First-principles data

1. LiMnPO4 (Cmcm): r2SCAN+U vibrational free energy (50 K) 85 meV/atom, vibrational free energy (100 K) 84 meV/atom, vibrational free energy (200 K) 76 meV/atom, vibrational free energy (298 K) 63 meV/atom, vibrational free energy (600 K) -12 meV/atom, vibrational free energy (1000 K) -163 meV/atom
2. In2HfO5 (No. 62): DFT-r2SCAN vibrational free energy (50 K) 60 meV/atom, vibrational free energy (100 K) 58 meV/atom, vibrational free energy (200 K) 46 meV/atom, vibrational free energy (298 K) 27 meV/atom, vibrational free energy (600 K) -69 meV/atom, vibrational free energy (1000 K) -253 meV/atom
3. RbCuC2 (P4/mmm): DFT-r2SCAN vibrational free energy (50 K) 68 meV/atom, vibrational free energy (100 K) 63 meV/atom, vibrational free energy (200 K) 42 meV/atom, vibrational free energy (298 K) 13 meV/atom, vibrational free energy (600 K) -112 meV/atom, vibrational free energy (1000 K) -333 meV/atom
4. Ca3MoO6 (No. 148): DFT-r2SCAN vibrational free energy (50 K) 64 meV/atom, vibrational free energy (100 K) 63 meV/atom, vibrational free energy (200 K) 55 meV/atom, vibrational free energy (298 K) 39 meV/atom, vibrational free energy (600 K) -45 meV/atom, vibrational free energy (1000 K) -213 meV/atom
5. Ag2PO4 (No. 139): DFT-r2SCAN vibrational free energy (50 K) 69 meV/atom, vibrational free energy (100 K) 64 meV/atom, vibrational free energy (200 K) 48 meV/atom, vibrational free energy (298 K) 25 meV/atom, vibrational free energy (600 K) -83 meV/atom, vibrational free energy (1000 K) -280 meV/atom
6. hexagonal yttrium oxysulfide: DFT-r2SCAN vibrational free energy (50 K) 53 meV/atom, vibrational free energy (100 K) 52 meV/atom, vibrational free energy (200 K) 42 meV/atom, vibrational free energy (298 K) 24 meV/atom, vibrational free energy (600 K) -72 meV/atom, vibrational free energy (1000 K) -256 meV/atom
7. phoenicochroite (basic lead chromate): DFT-r2SCAN vibrational free energy (50 K) 58 meV/atom, vibrational free energy (100 K) 53 meV/atom, vibrational free energy (200 K) 36 meV/atom, vibrational free energy (298 K) 9 meV/atom, vibrational free energy (600 K) -108 meV/atom, vibrational free energy (1000 K) -319 meV/atom
8. SrZn2Sb2 (No. 164): r2SCAN+rVV10 vibrational free energy (50 K) 20 meV/atom, vibrational free energy (100 K) 14 meV/atom, vibrational free energy (200 K) -13 meV/atom, vibrational free energy (298 K) -52 meV/atom, vibrational free energy (600 K) -215 meV/atom, vibrational free energy (1000 K) -491 meV/atom
9. MgZn2BeO4 (I-42m): DFT-r2SCAN vibrational free energy (50 K) 76 meV/atom, vibrational free energy (100 K) 75 meV/atom, vibrational free energy (200 K) 68 meV/atom, vibrational free energy (298 K) 54 meV/atom, vibrational free energy (600 K) -21 meV/atom, vibrational free energy (1000 K) -175 meV/atom
10. SrAs2O6 (No. 162): DFT-r2SCAN vibrational free energy (50 K) 78 meV/atom, vibrational free energy (100 K) 77 meV/atom, vibrational free energy (200 K) 70 meV/atom, vibrational free energy (298 K) 56 meV/atom, vibrational free energy (600 K) -19 meV/atom, vibrational free energy (1000 K) -172 meV/atom
11. L21 Co2TiSn: DFT-r2SCAN vibrational free energy (50 K) 36 meV/atom, vibrational free energy (100 K) 34 meV/atom, vibrational free energy (200 K) 19 meV/atom, vibrational free energy (298 K) -6 meV/atom, vibrational free energy (600 K) -124 meV/atom, vibrational free energy (1000 K) -341 meV/atom
12. Mg3V2O8 (Cmce): DFT-r2SCAN vibrational free energy (50 K) 78 meV/atom, vibrational free energy (100 K) 78 meV/atom, vibrational free energy (200 K) 72 meV/atom, vibrational free energy (298 K) 59 meV/atom, vibrational free energy (600 K) -14 meV/atom, vibrational free energy (1000 K) -164 meV/atom
13. BaAu2SnS4 (I222): r2SCAN+rVV10 vibrational free energy (50 K) 29 meV/atom, vibrational free energy (100 K) 23 meV/atom, vibrational free energy (200 K) -2 meV/atom, vibrational free energy (298 K) -38 meV/atom, vibrational free energy (600 K) -190 meV/atom, vibrational free energy (1000 K) -450 meV/atom
14. NaBO2 (R-3c): DFT-r2SCAN vibrational free energy (50 K) 98 meV/atom, vibrational free energy (100 K) 96 meV/atom, vibrational free energy (200 K) 87 meV/atom, vibrational free energy (298 K) 72 meV/atom, vibrational free energy (600 K) -7 meV/atom, vibrational free energy (1000 K) -160 meV/atom
15. Mo2SeS3 (P3m1): r2SCAN+rVV10 vibrational free energy (50 K) 50 meV/atom, vibrational free energy (100 K) 49 meV/atom, vibrational free energy (200 K) 38 meV/atom, vibrational free energy (298 K) 19 meV/atom, vibrational free energy (600 K) -79 meV/atom, vibrational free energy (1000 K) -267 meV/atom
16. tellurium trioxide (TeO3) (No. 52): DFT-r2SCAN vibrational free energy (50 K) 78 meV/atom, vibrational free energy (100 K) 77 meV/atom, vibrational free energy (200 K) 69 meV/atom, vibrational free energy (298 K) 56 meV/atom, vibrational free energy (600 K) -20 meV/atom, vibrational free energy (1000 K) -174 meV/atom
17. MgAl10O16 (No. 160): DFT-r2SCAN vibrational free energy (50 K) 92 meV/atom, vibrational free energy (100 K) 91 meV/atom, vibrational free energy (200 K) 88 meV/atom, vibrational free energy (298 K) 79 meV/atom, vibrational free energy (600 K) 22 meV/atom, vibrational free energy (1000 K) -106 meV/atom
18. Ba3AgBiO6 (R-3c): DFT-r2SCAN vibrational free energy (50 K) 41 meV/atom, vibrational free energy (100 K) 37 meV/atom, vibrational free energy (200 K) 19 meV/atom, vibrational free energy (298 K) -9 meV/atom, vibrational free energy (600 K) -134 meV/atom, vibrational free energy (1000 K) -358 meV/atom
19. Bi2ZnMnO6 (No. 146): r2SCAN+U vibrational free energy (50 K) 56 meV/atom, vibrational free energy (100 K) 54 meV/atom, vibrational free energy (200 K) 42 meV/atom, vibrational free energy (298 K) 22 meV/atom, vibrational free energy (600 K) -78 meV/atom, vibrational free energy (1000 K) -267 meV/atom
20. KMnPO3F3 (P21/c): r2SCAN+U vibrational free energy (50 K) 73 meV/atom, vibrational free energy (100 K) 71 meV/atom, vibrational free energy (200 K) 60 meV/atom, vibrational free energy (298 K) 41 meV/atom, vibrational free energy (600 K) -50 meV/atom, vibrational free energy (1000 K) -226 meV/atom
21. Na2Li2B2O5 (Cmcm): DFT-r2SCAN vibrational free energy (50 K) 93 meV/atom, vibrational free energy (100 K) 92 meV/atom, vibrational free energy (200 K) 85 meV/atom, vibrational free energy (298 K) 71 meV/atom, vibrational free energy (600 K) -1 meV/atom, vibrational free energy (1000 K) -149 meV/atom
22. CsYbS2 (R-3m): r2SCAN+rVV10 vibrational free energy (50 K) 26 meV/atom, vibrational free energy (100 K) 21 meV/atom, vibrational free energy (200 K) -2 meV/atom, vibrational free energy (298 K) -37 meV/atom, vibrational free energy (600 K) -185 meV/atom, vibrational free energy (1000 K) -442 meV/atom
23. AuIrS2 (P63/mmc): DFT-r2SCAN vibrational free energy (50 K) 44 meV/atom, vibrational free energy (100 K) 40 meV/atom, vibrational free energy (200 K) 24 meV/atom, vibrational free energy (298 K) -2 meV/atom, vibrational free energy (600 K) -121 meV/atom, vibrational free energy (1000 K) -337 meV/atom
24. iron borate (FeBO3) (No. 62): r2SCAN+U vibrational free energy (50 K) 99 meV/atom, vibrational free energy (100 K) 99 meV/atom, vibrational free energy (200 K) 93 meV/atom, vibrational free energy (298 K) 83 meV/atom, vibrational free energy (600 K) 19 meV/atom, vibrational free energy (1000 K) -116 meV/atom
25. magnesium arsenate (Mg3(AsO4)2) (No. 14): DFT-r2SCAN vibrational free energy (50 K) 79 meV/atom, vibrational free energy (100 K) 78 meV/atom, vibrational free energy (200 K) 70 meV/atom, vibrational free energy (298 K) 56 meV/atom, vibrational free energy (600 K) -20 meV/atom, vibrational free energy (1000 K) -175 meV/atom
26. Nb3Ni3C (No. 227): DFT-r2SCAN vibrational free energy (50 K) 43 meV/atom, vibrational free energy (100 K) 41 meV/atom, vibrational free energy (200 K) 25 meV/atom, vibrational free energy (298 K) 0.0 meV/atom, vibrational free energy (600 K) -118 meV/atom, vibrational free energy (1000 K) -332 meV/atom
27. BaSr2AlO4F (No. 140): DFT-r2SCAN vibrational free energy (50 K) 55 meV/atom, vibrational free energy (100 K) 52 meV/atom, vibrational free energy (200 K) 40 meV/atom, vibrational free energy (298 K) 19 meV/atom, vibrational free energy (600 K) -83 meV/atom, vibrational free energy (1000 K) -275 meV/atom
28. SrCuTeO6 (No. 149): DFT-r2SCAN vibrational free energy (50 K) 68 meV/atom, vibrational free energy (100 K) 66 meV/atom, vibrational free energy (200 K) 57 meV/atom, vibrational free energy (298 K) 40 meV/atom, vibrational free energy (600 K) -47 meV/atom, vibrational free energy (1000 K) -217 meV/atom
29. CsCd4P3 (No. 123): r2SCAN+rVV10 vibrational free energy (50 K) 23 meV/atom, vibrational free energy (100 K) 16 meV/atom, vibrational free energy (200 K) -11 meV/atom, vibrational free energy (298 K) -49 meV/atom, vibrational free energy (600 K) -210 meV/atom, vibrational free energy (1000 K) -483 meV/atom
30. CsPaOS2 (P21/m): r2SCAN+rVV10 vibrational free energy (50 K) 35 meV/atom, vibrational free energy (100 K) 29 meV/atom, vibrational free energy (200 K) 6 meV/atom, vibrational free energy (298 K) -27 meV/atom, vibrational free energy (600 K) -170 meV/atom, vibrational free energy (1000 K) -418 meV/atom
31. ErCl3 (C2/m): r2SCAN+rVV10 vibrational free energy (50 K) 28 meV/atom, vibrational free energy (100 K) 22 meV/atom, vibrational free energy (200 K) -2 meV/atom, vibrational free energy (298 K) -36 meV/atom, vibrational free energy (600 K) -185 meV/atom, vibrational free energy (1000 K) -442 meV/atom
32. Ca2HfZrN4 (No. 10): DFT-r2SCAN vibrational free energy (50 K) 62 meV/atom, vibrational free energy (100 K) 61 meV/atom, vibrational free energy (200 K) 52 meV/atom, vibrational free energy (298 K) 36 meV/atom, vibrational free energy (600 K) -50 meV/atom, vibrational free energy (1000 K) -220 meV/atom